SrAg₂SiSe₂S₂ [C2] by r2SCAN shifted to the HSE06 gap -> calculated onset above band gap 1.37 eV, onset of direct absorption at 10 per μm 3.35 eV, direct absorption at 589 nm 0.15 per μm, efficiency of an ideal solar cell 0.5 μm thick by direct absorption 6.2 %
NdCuOSe [P4/nmm] by r2SCAN shifted to the HSE06 gap (remark: 4f levels left out) -> calculated onset above band gap 0.06 eV, onset of direct absorption at 10 per μm 3.41 eV, direct absorption at 589 nm 0.00 per μm, efficiency of an ideal solar cell 0.5 μm thick by direct absorption 10.0 %
C₄H₄CdN₁₀ [Pbcn] by r2SCAN+rVV10 shifted to the HSE06 gap -> calculated onset above band gap 0.01 eV, onset of direct absorption at 10 per μm 1.95 eV, direct absorption at 589 nm 75 per μm, efficiency of an ideal solar cell 0.5 μm thick by direct absorption 27.2 %
Gd₃MoO₇ [P2₁2₁2₁] by r2SCAN+U shifted to the HSE06 gap -> calculated onset above band gap 0.24 eV, onset of direct absorption at 10 per μm 3.48 eV, direct absorption at 589 nm 0.00 per μm, efficiency of an ideal solar cell 0.5 μm thick by direct absorption 9.7 %
Na₃Np₂SbTe₆ [C2/m] by r2SCAN+rVV10 shifted to the HSE06 gap -> calculated onset above band gap 0.04 eV, onset of direct absorption at 10 per μm 2.10 eV, efficiency of an ideal solar cell 0.5 μm thick by direct absorption 22.9 %
Ta₂VO₆ [C2/m] by r2SCAN+U shifted to the HSE06 gap -> calculated onset above band gap 0.25 eV, onset of direct absorption at 10 per μm 3.14 eV, direct absorption at 589 nm 0.00 per μm, efficiency of an ideal solar cell 0.5 μm thick by direct absorption 6.8 %
MgSc2HfN4 [P2/m] by r2SCAN shifted to the HSE06 gap -> calculated onset above band gap 1.16 eV, onset of direct absorption at 10 per μm 2.18 eV, direct absorption at 589 nm 6.2 per μm, efficiency of an ideal solar cell 0.5 μm thick by direct absorption 10.1 %
Ag₂In₂SnS₆ [C2/m] by r2SCAN shifted to the HSE06 gap -> calculated onset above band gap 0.31 eV, onset of direct absorption at 10 per μm 2.77 eV, direct absorption at 589 nm 5.0 per μm, efficiency of an ideal solar cell 0.5 μm thick by direct absorption 20.3 %
CsPd2S3 [R-3m] by r2SCAN+rVV10 shifted to the HSE06 gap -> calculated onset above band gap 0.04 eV, onset of direct absorption at 10 per μm 2.04 eV, direct absorption at 589 nm 19 per μm, efficiency of an ideal solar cell 0.5 μm thick by direct absorption 25.5 %
Na₃AlAs₂ [Ibam] by r2SCAN shifted to the HSE06 gap -> calculated onset above band gap 0.28 eV, onset of direct absorption at 10 per μm 2.49 eV, direct absorption at 589 nm 2.6 per μm, efficiency of an ideal solar cell 0.5 μm thick by direct absorption 21.8 %
Bi₂CuScS₅ [Cmc2₁] by r2SCAN shifted to the HSE06 gap + spin-orbit coupling -> calculated onset above band gap 0.21 eV, onset of direct absorption at 10 per μm 2.25 eV, direct absorption at 589 nm 7.7 per μm, efficiency of an ideal solar cell 0.5 μm thick by direct absorption 27.4 %
MoSb2O6 [P-1] by r2SCAN shifted to the HSE06 gap -> calculated onset above band gap 0.43 eV, onset of direct absorption at 10 per μm 3.23 eV, direct absorption at 589 nm 0.00 per μm, efficiency of an ideal solar cell 0.5 μm thick by direct absorption 6.8 %
Ni2Fe3W(PO4)6 [R3] by r2SCAN+U shifted to the HSE06 gap -> calculated onset above band gap 0.20 eV, onset of direct absorption at 10 per μm 3.34 eV, direct absorption at 589 nm 0.53 per μm, efficiency of an ideal solar cell 0.5 μm thick by direct absorption 8.5 %
Tl3SbS3 [R3m] by r2SCAN+rVV10 shifted to the HSE06 gap -> calculated onset above band gap 0.06 eV, onset of direct absorption at 10 per μm 2.42 eV, direct absorption at 589 nm 5.1 per μm, efficiency of an ideal solar cell 0.5 μm thick by direct absorption 22.7 %
BaSmAgS₃ [Cmcm] by r2SCAN+rVV10 shifted to the HSE06 gap (remark: 4f levels left out) -> calculated onset above band gap 0.45 eV, onset of direct absorption at 10 per μm 3.90 eV, direct absorption at 589 nm 0.00 per μm, efficiency of an ideal solar cell 0.5 μm thick by direct absorption 4.9 %
Hg₂TcO₂F₄ [C2/m] by r2SCAN+rVV10 shifted to the HSE06 gap -> calculated onset above band gap 0.11 eV, onset of direct absorption at 10 per μm 3.28 eV, direct absorption at 589 nm 0.00 per μm, efficiency of an ideal solar cell 0.5 μm thick by direct absorption 13.5 %
Si [P2₁/m] by r2SCAN shifted to the HSE06 gap -> calculated onset above band gap 0.62 eV, onset of direct absorption at 10 per μm 3.00 eV, direct absorption at 589 nm 1.4 per μm, efficiency of an ideal solar cell 0.5 μm thick by direct absorption 16.9 %
Ba₂InCrTe₅ [Cmc2₁] by r2SCAN+rVV10 shifted to the HSE06 gap -> calculated onset above band gap 0.50 eV, onset of direct absorption at 10 per μm 1.33 eV, direct absorption at 589 nm 13 per μm, efficiency of an ideal solar cell 0.5 μm thick by direct absorption 12.8 %
CsMgCd3As3 [Pmm2] by r2SCAN+rVV10 shifted to the HSE06 gap -> calculated onset above band gap 0.08 eV, onset of direct absorption at 10 per μm 2.09 eV, direct absorption at 589 nm 10 per μm, efficiency of an ideal solar cell 0.5 μm thick by direct absorption 30.2 %
GeTa3(PO4)6 [R3] by r2SCAN shifted to the HSE06 gap -> calculated onset above band gap 0.01 eV, onset of direct absorption at 10 per μm 0.74 eV, direct absorption at 589 nm 0.00 per μm
PtRu₂O₆ [P3̄m1] by r2SCAN shifted to the HSE06 gap -> calculated onset above band gap 0.00 eV, onset of direct absorption at 10 per μm 1.58 eV, direct absorption at 589 nm 28 per μm, efficiency of an ideal solar cell 0.5 μm thick by direct absorption 33.1 %
Cs₂Se₂S [Cmc2₁] by r2SCAN+rVV10 shifted to the HSE06 gap -> calculated onset above band gap 0.26 eV, onset of direct absorption at 10 per μm 2.89 eV, direct absorption at 589 nm 0.21 per μm, efficiency of an ideal solar cell 0.5 μm thick by direct absorption 16.5 %
CuN₄H₁₂I₄ [C2/m] by r2SCAN+rVV10 shifted to the HSE06 gap -> calculated onset above band gap 0.01 eV, onset of direct absorption at 10 per μm 2.75 eV, direct absorption at 589 nm 0.00 per μm, efficiency of an ideal solar cell 0.5 μm thick by direct absorption 12.9 %
CuAuGa₂S₄ [I4̄] by r2SCAN shifted to the HSE06 gap -> calculated onset above band gap 0.12 eV, onset of direct absorption at 10 per μm 2.97 eV, direct absorption at 589 nm 4.3 per μm, efficiency of an ideal solar cell 0.5 μm thick by direct absorption 26.8 %